r2SCAN+rVV10 predicts that orthorhombic LaBiSe3 (lanthanum bismuth selenide) (Pnma, No. 62) has a nearest-neighbour Bi–Se distance of 2.89 Å and a nearest-neighbour La–Se distance of 3.02 Å.